Calculated properties

When tetragonal Cu1 Hf1 Si2 in P4/nmm is calculated with HISS (remark: doubtful: the k-mesh, or the interpolation on it, may be too coarse), the density of states within about 0.2 eV of the Fermi level is 0.286 states/eV per atom.